Computed values

Crystal & Symmetry & Functional & Remark & Result \\
\hline
MgHgZn2Te4 & Cm & hybrid DFT (HSE06) & - & conventional cell volume 507.6 Å³; number of formula units Z 2 \\
Mo$_{2}$Co$_{3}$Cu & P$\bar{6}$m2 & DFT (PBEsol) & doubtful & unit cell volume 73.31 Å³; number of atoms in the cell 6 \\
SnSi$_{2}$GeS$_{8}$ & P2 & MACE-MPA-0 (machine-learned potential) & doubtful: it relaxed to a cell whose proportions differ from the given one's by over 8% & unit-cell volume 444.5 Å³; number of formula units Z 1 \\
Ag$_{2}$Au$_{8}$In & C2/m & DFT (r2SCAN) & - & volume of the unit cell (22 atoms) 391.4 Å³ \\
LaZnGa & C2/m & PET-OMat-S (machine-learned potential) & - & unit cell volume (12 atoms) 274.6 Å³ \\
TiV$_{2}$Mo$_{9}$ & Immm & WC & - & unit cell volume 361.0 Å³; number of atoms in the cell 24; volume per atom 15.04 Å³ \\
ZrS (zirconium monosulfide) & I4$_{1}$md & DFT (r2SCAN) & - & unit cell volume 143.1 Å³; number of atoms in the cell 8; volume per atom 17.89 Å³ \\
SrPtGe$_{3}$ & I4mm & BEEF-vdW & - & volume of the conventional unit cell (10 atoms) 215.7 Å³ \\
In$_{2}$GaSbAs$_{2}$ & P3m1 & PET-OMAD-S (machine-learned potential) & - & unit cell volume (6 atoms) 170.0 Å³ \\
Sr$_{2}$YbAmO$_{6}$ & P2$_{1}$/c & DFT (r2SCAN) & - & volume of the unit cell (20 atoms) 296.4 Å³ \\
Mg$_{3}$ZnSeTe$_{3}$ & R3m & PET-MAD-S 1.6 (machine-learned potential) & - & volume of the conventional unit cell (hexagonal axes) 732.0 Å³; number of formula units Z 3 \\
geversite (platinum diantimonide) & - & DFT (PBEsol) & - & volume of the unit cell 268.6 Å³; number of formula units Z 4; volume per atom 22.38 Å³ \\
In & Im-3m & SevenNet-l3i5 (machine-learned potential) & - & cell volume V (2 atoms) 55.67 Å³ \\
AuInSiTe$_{4}$ & P222 & DFT (r2SCAN) & - & cell volume (Z = 1) 229.2 Å³ \\
C20H28Cd3N2O20 & P-1 & r²SCAN+rVV10 & - & volume of the unit cell 665.0 Å³; number of formula units Z 1 \\
L12 Mn$_{3}$Ir & - & OFR2 & - & unit cell volume 49.04 Å³; number of formula units Z 1 \\
GdNiZnGa$_{3}$ & Cmcm & r²SCAN+rVV10 & - & cell volume V (Z = 4) 396.0 Å³; volume per atom 16.50 Å³ \\
SrPbNb$_{2}$O$_{8}$ & C2/m & mBEEF & - & volume of the unit cell (Z = 2) 416.6 Å³ \\
ScNbFeSi2 & C2/m & MACE-MPA-0 (machine-learned potential) & - & unit cell volume 302.7 Å³; number of formula units Z 4; volume per atom 15.14 Å³ \\
Hf$_{3}$Ir$_{5}$B$_{2}$ & P4/mbm & DFT (r2SCAN) & - & unit cell volume 288.0 Å³; number of formula units Z 2 \\
ScNbC$_{2}$ & R$\bar{3}$m & DFT (PBEsol) & - & cell volume (hexagonal axes, Z = 3) 137.8 Å³ \\
Ti$_{8}$TaWCo$_{6}$ & I4/mmm & DFT (r2SCAN) & - & conventional cell volume (Z = 2) 442.4 Å³; volume per atom 13.82 Å³ \\
CrFeN2 & P3m1 & DFT (PBE) & - & conventional cell volume 40.23 Å³; number of formula units Z 1 \\
MgZnSi2O6 & Cm & MACE-MPA-0 (machine-learned potential) & - & volume of the unit cell 217.2 Å³; number of formula units Z 2; volume per atom 10.86 Å³ \\
Fe$_{4}$Ga$_{4}$B & P4/mcc & DFT (r2SCAN) & - & unit cell volume (18 atoms) 248.8 Å³ \\
NbMo & R$\bar{3}$m & PET-OMAD-S (machine-learned potential) & - & cell volume V (hexagonal axes) 100.9 Å³; number of atoms in the cell 6 \\
Mn2As & P4/nmm & DFT (PBEsol) & - & unit cell volume (6 atoms) 79.08 Å³; volume per atom 13.18 Å³ \\
HfTiO$_{4}$ (hafnium titanate) & P$\bar{4}$m2 & DFT (PBE) & - & unit cell volume 64.47 Å³; number of atoms in the cell 6 \\
Ti$_{2}$V & Cmcm & HSEsol+SOC & - & unit cell volume 183.5 Å³; number of atoms in the cell 12 \\
Cs2Rb2P2O7 & C2/m & DFT (r2SCAN) & - & volume of the unit cell (Z = 2) 496.3 Å³; volume per atom 19.09 Å³ \\
TiNbC2 & R-3m & DFT (PBE) & - & cell volume (hexagonal axes) 128.6 Å³; number of atoms in the cell 12; volume per atom 10.72 Å³ \\
orthorhombic molybdenum hemicarbide & - & DFT (PBE) & - & volume of the unit cell 150.4 Å³; number of formula units Z 4 \\